1. Ba2Ca(BO3)2 (R-3m): r2SCAN Ba-projected mean phonon frequency 98 1/cm, Ca-projected mean phonon frequency 255 1/cm, B-projected mean phonon frequency 885 1/cm, O-projected mean phonon frequency 441 1/cm
2. chalcopyrite SnCdAs2, +0.75% biaxial strain in the (110) plane: PBEsol strain perpendicular to the (110) plane -0.569 %
3. monoclinic C13H14Co (Pc, no. 7): r²SCAN+rVV10 shifted to the HSE06 gap calculated absorption onset relative to the band gap 1.08 eV, photon energy hν at the 10 per micron onset of direct absorption 3.49 eV, absorption coefficient at 589 nm from direct transitions 0.00 per μm, maximum theoretical PV efficiency for a 0.5-micrometer-thick absorber (direct absorption only) 2.1 %
4. cubic Pb3Y (Pm-3m, no. 221): r2SCAN bulk modulus B_0 55 GPa
5. orthorhombic Co2Sc6Ge (Immm, no. 71): r2SCAN density of states at the Fermi level 0.47 per eV per atom
6. K2OsCdH6 (P-3m1): r2SCAN 3p orbital population per K atom (occupied states) 6.0, K 3p-band center vs. VBM (occupied states) -13.82 eV, 5d orbital population per Os atom (occupied states) 7.5, Os 5d-band center vs. VBM (occupied states) -1.44 eV, 4d orbital population per Cd atom (occupied states) 10, Cd 4d-band center vs. VBM (occupied states) -8.23 eV
7. triclinic Zn2Ag3CuSi2S8 (P1, no. 1): HSE12s (remark: doubtful: it includes the strain energy of another functional's geometry) Cu2ZnSiS4–Ag2ZnSiS4 mixing energy (Pmn21 endmembers as reference) 8.583 meV/atom
8. monoclinic K2GeH2 (P21/m, no. 11): r2SCAN shear modulus G 10 GPa, modulus of elasticity 25 GPa
9. cubic CaNaSb (F-43m, no. 216), on the lattice of NaCaAs: HSE06 calculated minimum direct energy gap 2.461 eV
10. tetragonal SnCoBa (P4/nmm, no. 129): r²SCAN+rVV10 (remark: metallic, and in good metals electrons carry most of the heat) bulk-to-shear modulus ratio 1.77, v_l 3.22 km s⁻¹, sound velocity v_T (shear mode) 1.82 km s⁻¹, mean sound velocity v_m 2.03 km s⁻¹, Debye temperature T_D 199 K, minimal lattice thermal conductivity (k_min) 0.41 W m-1 K-1
11. monoclinic CeTe2Br2 (C2/m, no. 12): r²SCAN+rVV10 formation energy relative to the convex hull 116 meV/atom, atomization energy per atom 3.83 eV per atom, mass density 5.26 g/cm3, ΔH_f (incl. SOC) -1.365 eV per atom
12. monoclinic Zn2Cd2TeSe3 (C2, no. 5), Sb_Te: the study of a defect (r²SCAN+rVV10, along one configuration coordinate) defect luminescence FWHM at room temperature 0.26 eV, Huang–Rhys parameter S of the defect center 11.8
13. ZnBeTe2 (I-42d), bands: hse06, direction: fastest, kelvin: 300, field: 100, length: 50, deformation: 0.5: ensemble Monte Carlo (on r²SCAN's valleys corrected by HSE06, with an input set by hand) (remark: with an input chosen by hand, with couplings borrowed from higher states) longitudinal electron mobility (∥ E, Monte Carlo) 480 cm² V⁻¹ s⁻¹
14. Cd4TeSeS2 (I-42m), Se vacancy, in the growth that favours it most: r²SCAN+rVV10 with HSE06 band edges (remark: further charges may be stable) defect formation energy at the valence band maximum (q = +2) -0.32 eV, defect formation energy at the valence band maximum (q = +1) 0.76 eV, defect formation energy at the valence band maximum (q = 0) 1.34 eV
15. orthorhombic SrBaO4 (Cmmm, no. 65), +1% biaxial strain in the (100) plane: LDA frequency of the lowest Γ-point optical mode (negative values denote imaginary frequencies) -118.9 1/cm, mean high-frequency relative permittivity 3.551, orientationally averaged refractive index in the long-wavelength limit 1.885
16. LaRu2 (111) (Fd-3m) deposited on Mg (0001) (P63/mmc): r²SCAN+rVV10 interface separation energy 1.50 J/m2, minimum interfacial distance 2.93 angstrom, contact potential -1.04 eV
17. trigonal CuNiCsH6 (P312, no. 149): HSE06 calculated min. direct gap 2.08 eV, calculated E_g (with SOC) 1.48 eV
18. Tb3SiBr3 (I4132): r2SCAN energy of the highest-frequency phonon mode 44 meV
19. Zn2InGaO5 (Cm): r2SCAN average net Bader charge per Zn atom 1.32 e, average net Bader charge per In atom 1.95 e, average net Bader charge per Ga atom 1.94 e, average net Bader charge per O atom -1.31 e
20. Au4In3Sn (Pmm2): r2SCAN CIE 1976 lightness 92, CIE a* 0.00, yellowness (b*) 0.00, C* 0.00
21. cubic PtRh7 (Fm-3m, no. 225): r2SCAN (remark: metallic, and in good metals electrons carry most of the heat) electronic thermal conductivity LσT at room temperature (Wiedemann–Franz) 120 W m-1 K-1, bulk-to-shear modulus ratio 1.85, v_l 5.97 km s⁻¹, sound velocity v_T (shear mode) 3.35 km s⁻¹, mean sound velocity v_m 3.72 km s⁻¹, Debye temperature T_D 461 K, minimal lattice thermal conductivity (k_min) 1.2 W m-1 K-1
22. triclinic Y5La3O12 (P1, no. 1): r²SCAN+SOC valence-band spin splitting Δ_v 0.00 meV, magnitude of the conduction-band spin splitting 0.00 meV
23. monoclinic K2CmF7 (C2/c, no. 15): r2SCAN electron effective mass at 3° from the c axis 7.1 m_0, b-axis electron effective mass 12 m_0
24. rhombohedral LaAlB2O6 (R-3, no. 148), at 300 K: r2SCAN Λ_median of heat-carrying phonons 10 nm, median group velocity of heat-carrying phonons 3.3 km s⁻¹, median phonon scattering time for heat-carrying modes 4.0 ps